DFT results

formula & space group & method & remark & result \\
\hline
VF$_4$ (vanadium(IV) fluoride) & I4/mmm, no. 139 & r2SCAN+U+rVV10 & - & net magnetic moment 0.00 μB per formula unit \\
YPdP & P63/mmc & r²SCAN & - & magnetic moment 0.00 μB per formula unit \\
Cu$_{24}$PbGe$_7$ & Imm2, no. 44 & r²SCAN & - & net moment 0.00 μB/formula unit \\
Fe$_3$Ni$_5$ & Cmmm, no. 65 & LAK & - & net moment per formula unit 12.29 μB \\
Ba$_2$CrNbS$_6$ & Fm$\bar{3}$m, no. 225 & HISS & not the ground state & magnetic moment 3.0 μB/formula unit \\
Co$_2$FeSi & Fm$\bar{3}$m, no. 225 & r²SCAN & - & total spin moment 5.99 μB/formula unit \\
Cu3Al4O8 & P-1 & r2SCAN+U & - & net moment 0.00 μB/formula unit \\
Y$_3$FeZn$_2$ & P4/mmm, no. 123 & r²SCAN & another spin order may be lower & magnetic moment per formula unit 1.52 μB \\
HfZr$_3$Co$_4$Ni$_4$In$_4$ & P$\bar{4}$3m, no. 215 & HSE & another spin order may be lower & net moment 8.0 μB per formula unit \\
InBi & Cmcm & r2SCAN+rVV10 & - & net moment 0.00 μB/formula unit \\
TlCuF$_6$ & Fm$\bar{3}$m, no. 225 & r²SCAN & - & magnetic moment per formula unit 0.00 μB \\
Mn$_3$PtNi$_4$ & Cmmm, no. 65 & GGA-PBEsol & another spin order may be lower & net magnetic moment 12.21 μB/formula unit \\